Simulation summary

| compound | method | result |
|---|---|---|
| HfSe3 on MoS2 | r²SCAN+rVV10 | interlayer binding energy per unit area 17.34 meV/Å²; interlayer spacing 3.478 angstrom; interfacial dipole -0.099 eV |
| tetragonal strontium magnesium molybdenum oxide | r2SCAN | centre of the most intense infrared absorption band 308 cm^-1; highest infrared intensity among the vibrational modes 3334 km/mol; IR intensity summed over all modes 10674 km/mol; largest ωLO among the polar modes 768 cm^-1 |